Simulation summary

SrCoP2O7 in P21/c, No. 14
functional: r2SCAN+U
unit cell volume (Z = 4): 559.2 Å³

Zn3Tl3AlGa2O12 in Cm
functional: MACE-MPA-0+D3(BJ) (machine-learned potential)
unit cell volume (42 atoms): 520.5 Å³

ZrAu in P4/nmm
functional: SevenNet-0 (machine-learned potential)
unit cell volume: 82.26 Å³
number of atoms in the cell: 4

Na3Sr3GaP4 in P63mc, No. 186
functional: DFT (r2SCAN)
unit cell volume (Z = 2): 561.9 Å³

CdMnTe2 in Cm, No. 8
functional: DFT (PBE)
unit cell volume: 271.3 Å³
number of formula units Z: 2

CuMn2Cl6 in C2/m, No. 12
functional: DFT (PBE)
unit cell volume: 476.3 Å³
number of formula units Z: 2

TaNb5Sn2 in P4/mmm, No. 123
functional: DFT (r2SCAN)
unit cell volume: 150.5 Å³
number of formula units Z: 1

Te2Se in P63mc
functional: r2SCAN+rVV10
unit cell volume: 182.8 Å³
number of atoms in the cell: 6